compound, space group, system, method, result, measured
fluorite-type In2Au, -, -3% biaxial strain in the (001) plane, r²SCAN, ρ(300 K) 6.9 micro-ohm cm, unstrained In2Au (Fm-3m): resistivity = 6.3 μΩ cm (273 K)
ZnAlSbSe, R3m, -, HSE06, magnetization M 0.00 μB per atom, -